Simulation summary

| formula | theory | remark | result |
|---|---|---|---|
| Rb2O(110)/CsPbF3(110) junction | r2SCAN+rVV10 | - | work of separation (WoS) 1.09 J/m^2; minimum interfacial distance 2.10 Å; interface dipole Δ -0.450 eV |
| hexagonal CuAlO2(11-20)/AlN(11-20) junction | r2SCAN+rVV10 | - | work of separation (WoS) 2.10 J/m^2; minimum interfacial distance 1.88 Å; interface dipole Δ -0.04 eV |
| hexagonal MoS2(0001)/cubic CdSe(110) junction, lattice match 2 | r2SCAN+rVV10 | - | work of separation (WoS) 0.227 J/m^2; minimum interfacial distance 3.23 Å; interface dipole Δ -0.0231 eV |
| P63/mmc MoTe2(0001) on P-3m1 Li2CeN2(0001) | r2SCAN+rVV10 | - | work of separation (WoS) 0.45 J/m^2; minimum interfacial distance 3.20 Å; interface dipole Δ 1.43 eV |
| β-MoTe2(001)/CaCrO4(100) junction | r2SCAN+rVV10 | this method failed a lab check: work of separation | work of separation (WoS) 0.350 J/m^2 |
| Ti(0001) on ZrO2(110) (polar orthorhombic hafnia structure) | r2SCAN+rVV10 | this method failed its lab check | interfacial cleavage energy 2.69 J/m^2; metal–substrate work of adhesion W_a (not exceeding 2σ_metal) 2.69 J/m^2; contact angle (CA) 83 deg |
| Zr2Ni(110)/Ac(111) junction | r2SCAN+rVV10 | - | work of separation (WoS) 2.26 J/m^2; minimum interfacial distance 2.77 Å; contact potential across the interface 0.45 eV |
| Ag3Sn(001)/hexagonal La(0001) junction | r2SCAN+rVV10 | - | work of separation (WoS) 2.10 J/m^2; minimum interfacial distance 2.99 Å; contact potential across the interface 1.08 eV |
| LaSn3(100)/WN(0001) junction | r2SCAN+rVV10 | - | work of separation (WoS) 3.62 J/m^2; minimum interfacial distance 2.72 Å; contact potential across the interface -0.82 eV |
| P63mc AlN(11-20) on C2/c GdNbO4(010) | r2SCAN+rVV10 | - | work of separation (WoS) 2.56 J/m^2; minimum interfacial distance 1.80 Å; interface dipole Δ -0.255 eV |
| Hf(0001)/Ta2B(001) junction, lattice match 3 | r2SCAN+rVV10 | - | work of separation (WoS) 4.75 J/m^2; minimum interfacial distance 2.47 Å; contact potential across the interface -0.898 eV |
| Pt(100)/PdTe(10-10) junction | r2SCAN+rVV10 | - | work of separation (WoS) 2.70 J/m^2; minimum interfacial distance 2.53 Å; contact potential across the interface 0.85 eV |
| MoSe2(0001)/Mg4Ta2O9(0001) junction | r2SCAN+rVV10 | - | work of separation (WoS) 0.41 J/m^2; minimum interfacial distance 2.86 Å; interface dipole Δ -0.04 eV |
| Nb2C(100)/ZnO(10-10) junction | r2SCAN+rVV10 | this method failed a lab check: work of separation | work of separation (WoS) 3.21 J/m^2 |
| Hf-terminated SrHfO3(010)–Cu(001) interface | r2SCAN+rVV10 | this method failed a lab check: a work of adhesion's change between two substrates | interfacial cleavage energy 1.29 J/m^2; metal–substrate work of adhesion W_a (not exceeding 2σ_metal) 1.29 J/m^2; contact angle (CA) 111 deg |
| Co2Si(100)/SnO2(100) junction, lattice match 2 | r2SCAN+rVV10 | this method failed a lab check: work of separation | work of separation (WoS) 2.39 J/m^2 |
| PtIn2(110)/cubic TaN(100) junction | r2SCAN+rVV10 | - | work of separation (WoS) 1.60 J/m^2; minimum interfacial distance 2.56 Å; contact potential across the interface 1.43 eV |
| PdCoO2(01−12)–Ag(001) interface | r2SCAN+rVV10 | - | interfacial cleavage energy 1.54 J/m^2; metal–substrate work of adhesion W_a (not exceeding 2σ_metal) 1.54 J/m^2; contact angle (CA) 79 deg; interfacial distance 1.94 Å |
| I4/m Nb5Se4(100) on I4/mmm Li2CN2(101), fit 2 | r2SCAN+rVV10 | this method failed a lab check: work of separation | work of separation (WoS) 0.223 J/m^2 |
| SnF4(001)/PbS(100) junction | r2SCAN+rVV10 | - | work of separation (WoS) 0.354 J/m^2; minimum interfacial distance 2.68 Å; interface dipole Δ 2.65 eV |
| RbDyO2(10-14)/AlSb(110) junction | r2SCAN+rVV10 | - | work of separation (WoS) 0.79 J/m^2; minimum interfacial distance 1.77 Å; interface dipole Δ -3.03 eV |
| P63/mmc Er(0001) on R-3m PtCoO2(01-12) | r2SCAN+rVV10 | - | work of separation (WoS) 4.62 J/m^2; minimum interfacial distance 2.04 Å; contact potential across the interface -1.55 eV |
| P63mc GaN(11-20) on Pbcn MgNb2O6(100) | r2SCAN+rVV10 | - | work of separation (WoS) 1.51 J/m^2; minimum interfacial distance 2.01 Å; interface dipole Δ 1.87 eV |
| RbCl(100)/tetragonal HfO2(001) junction | r2SCAN+rVV10 | - | work of separation (WoS) 0.39 J/m^2; minimum interfacial distance 2.62 Å; interface dipole Δ -1.72 eV |
| Rb2TeCl6(110)/CaPtO3(110) junction | r2SCAN+rVV10 | - | work of separation (WoS) 1.17 J/m^2; minimum interfacial distance 1.94 Å; interface dipole Δ -0.04 eV |
| RbCl(100)/KBr(100) junction | r2SCAN+rVV10 | - | work of separation (WoS) 0.366 J/m^2; minimum interfacial distance 3.19 Å |
| Ba2ZnN2(101)/LaOS(111) junction | r2SCAN+rVV10 | - | work of separation (WoS) 1.64 J/m^2; minimum interfacial distance 2.47 Å; interface dipole Δ -1.48 eV |
| Ta2B(101)–Ta(110) interface | r2SCAN+rVV10 | - | interfacial cleavage energy 4.61 J/m^2; metal–substrate work of adhesion W_a (not exceeding 2σ_metal) 4.61 J/m^2; contact angle (CA) 52 deg; interfacial distance 2.08 Å |
| Cu(111)/SnS2(0001) junction | r2SCAN+rVV10 | this method failed a lab check: work of separation | work of separation (WoS) 1.22 J/m^2 |
| Ta-terminated Ta2N(10−11)–Pd(111) interface | r2SCAN+rVV10 | this method failed its lab check | interfacial cleavage energy 5.27 J/m^2; metal–substrate work of adhesion W_a (not exceeding 2σ_metal) 3.78 J/m^2; contact angle (CA) 0 deg |
| Rb2Se(111)/LaSF(001) junction | r2SCAN+rVV10 | - | work of separation (WoS) 0.21 J/m^2; minimum interfacial distance 3.37 Å; interface dipole Δ -1.42 eV |
| bilayer MoCu2Se4 | r2SCAN+rVV10 | this method failed a lab check: work of separation | reversible work of separation per unit interface area 0.320 J/m^2 |